Simulation summary

Calculations on Ti2Pt2Ni2InAl (P-4m2) (-1% uniaxial strain along [001]) with DFT (PBEsol) yield a minimum optical phonon frequency ω$_{min}$ at the Γ point (imaginary modes negative) of 56.70 cm⁻¹.
Calculations on Sr2CaNbO6 (C2/m) with MACE-MPA-0 (machine-learned potential) yield a minimum optical phonon frequency ω$_{min}$ at the Γ point (imaginary modes negative) of -73.28 cm⁻¹.
With HSE06 hybrid DFT, we obtain for tetragonal ZrPtO$_4$ (I4$_1$md, No. 109) a minimum optical phonon frequency ω$_{min}$ at the Γ point (imaginary modes negative) of 102.8 cm⁻¹.
Calculations on monoclinic K$_2$Li$_2$ThS$_4$ (C2/m, No. 12) with DFT (PBEsol) yield a minimum optical phonon frequency ω$_{min}$ at the Γ point (imaginary modes negative) of 70.65 cm⁻¹.
Calculations on CsCl-type AuMg ((001) biaxial strain, ε = +2.25%) with HSE06 hybrid DFT (remark: doubtful: the k-mesh, or the interpolation on it, may be too coarse) yield a minimum optical phonon frequency ω$_{min}$ at the Γ point (imaginary modes negative) of 182.9 cm⁻¹.
Calculations on rhombohedral Zn$_4$SSe$_3$ (R3m, No. 160) with r2SCAN meta-GGA yield a minimum optical phonon frequency ω$_{min}$ at the Γ point (imaginary modes negative) of 45.11 cm⁻¹, an average lattice thermal conductivity at 300 K of 14.61 W m-1 K-1, a lattice thermal conductivity κ$_⊥$ (normal to c) at 300 K of 15.16 W m-1 K-1 and a directionally averaged lattice thermal conductivity at 300 K without isotope scattering of 15.33 W m-1 K-1.
Calculations on tetragonal CaHN (I4mm, No. 107) with r²SCAN+D3(BJ) yield a minimum optical phonon frequency ω$_{min}$ at the Γ point (imaginary modes negative) of 262.3 cm⁻¹, a ⟨ε$_∞$⟩ of 4.192, a n$_∞$ (orientational average) of 2.047 and a birefringence (n$_e$ − n$_o$) of -0.030.
Calculations on Sr4PtPd (C2/m) (on the lattice of Ba4PtPd) with r2SCAN meta-GGA yield a minimum optical phonon frequency ω$_{min}$ at the Γ point (imaginary modes negative) of 43.24 cm⁻¹.
Calculations on zinc-blende InP (F-43m) (+2% biaxial strain in the (110) plane) with Vashishta (force field) yield a minimum optical phonon frequency ω$_{min}$ at the Γ point (imaginary modes negative) of 297.1 cm⁻¹.
With DFT (PBEsol), we obtain for MgZnO2 (Pmmn) (+3% biaxial strain in the (100) plane) a minimum optical phonon frequency ω$_{min}$ at the Γ point (imaginary modes negative) of 124.5 cm⁻¹, an average lattice thermal conductivity at 300 K of 7.011 W m-1 K-1 and a directionally averaged lattice thermal conductivity at 300 K without isotope scattering of 7.077 W m-1 K-1.
Calculations on triclinic VS$_2$IBr (P-1, No. 2) (at the lattice parameters of NbS$_2$IBr) with r²SCAN+D3(BJ) yield a minimum optical phonon frequency ω$_{min}$ at the Γ point (imaginary modes negative) of 58.41 cm⁻¹.
With r2SCAN meta-GGA, we obtain for tetragonal Ta$_2$Si (I4/mcm, No. 140) (+1.2% uniaxial strain parallel to [100]) a minimum optical phonon frequency ω$_{min}$ at the Γ point (imaginary modes negative) of 112.1 cm⁻¹.